DFT results

Ba2AuO2F in R-3m, #166 (on the lattice of Ba2AgO2F) was studied in DD-r2SCANH, where its computed smallest direct gap equals 4.818 eV.
γ-manganese dioxide in C2/m, #12 was studied in r2SCAN+U, where its mean Bader basin volume (Mn) equals 6.6 Å³ and its mean Bader basin volume (O) equals 11.2 Å³.
ZnMoN2 in P63mc (at 600 K) was studied in r2SCAN meta-GGA, where its frequency below which heat is carried (50%) equals 157 cm-1 and its frequency below which heat is carried (90%) equals 272 cm-1.
Within r2SCAN meta-GGA, the 121Sb Mössbauer spectrum of Sc4Ge2Sb in I-42d is found to have an isomer shift against InSb (Sb) of 1.50 mm/s, a quadrupole coupling (Sb) of -3.42 mm/s, a field gradient Vzz (Sb) of 7.80 ×10²¹ V/m² and a field gradient's asymmetry (Sb) of 0.00.
Within r2SCAN+rVV10 with HSE06 band edges, Pbam Pb3O4(100) on P-3m1 SrZn2P2(0001) is found to have a valence offset (film less substrate) of -1.45 eV and a conduction offset (film less substrate) of -1.16 eV.
a Ho0.8Ta0.2O1.7/gallium nitride stack was studied in r2SCAN with hybrid band edges (remark: a learned potential made the glass; this method failed a lab check: barrier for electrons; 4f levels left out), where its electron barrier equals 1.774 eV.
Within r2SCAN+rVV10 with HSE06 band edges, a tellurium interstitial in ordered Hg0.25Cd0.75Te in I-42m, #121 (in the growth that favours it most) is found to have a formation energy with Fermi level in mid gap of 1.62 eV.
Within r2SCAN meta-GGA, Sc4SnGeC2 in P-6m2 is found to have a unscreened plasma energy of free electrons of 4.73 eV, a least unscreened plasma energy over polarisations of 0.66 eV, a lowest plasmon of 13.09 eV, an interband onset of 0.44 eV, a plasmonic quality −ε1/ε2 at 633 nm of 0.14 and a sunlight absorbed by an opaque piece of 47 %.
Electron carriers in ZnInGaTe2Se2 in C2, #5 was studied in r2SCAN + spin-orbit coupling, where its highest power factor over relaxation time (with a coefficient of at least 100 microvolt per K, 900 K) equals 19 ×10¹⁰ W/(m K² s).
Within r2SCAN+rVV10, BaAgAuSiTe4 in C2 is found to have a mean on site force constant (Ag) of 50 N/m, a mean on site force constant (Ba) of 46 N/m, a mean on site force constant (Au) of 80 N/m, a mean on site force constant (Si) of 182 N/m and a mean on site force constant (Te) of 103 N/m.
Within r2SCAN+rVV10, the (110) surface of antifluorite potassium telluride (K2Te-terminated, with K2Te beneath) is found to have a filled surface states above valence top of 0.42 eV and a tensile surface stress averaged over directions of 0.0 N/m.
Within r2SCAN meta-GGA, 6H-Ba3InRu2O9 is found to have a density of 6.85 g/cm³, an energy above competing phases of -2 meV/atom and a cohesive energy of 5.27 eV/atom.
Within r2SCAN+rVV10, C21H19P in P1 is found to have an elastic constant (C44) of 6.1 GPa, an elastic constant (C55) of 5.1 GPa, an elastic constant (C66) of 4.6 GPa, an elastic constant (C14) of -0.5 GPa, an elastic constant (C15) of 0.1 GPa and an elastic constant (C16) of 0.5 GPa.
Ga2Si2O7 in P-31m, #162 (no spin) was studied in r2SCAN meta-GGA, where its density equals 3.90 g/cm³ and its cohesive energy equals 5.71 eV/atom.
Hf2IrN2 in P-3m1 was studied in r2SCAN meta-GGA, where its net moment equals 0.00 μB per atom.
Within r2SCAN meta-GGA, ScHfRuZn in P4mm, #99 is found to have a field gradient Vzz (Zn) of 1.38 ×10²¹ V/m², a field gradient's asymmetry (Zn) of 0.00, a quadrupole coupling size (Zn) of 4.07 MHz and a highest NQR line (Zn) of 1.22 MHz.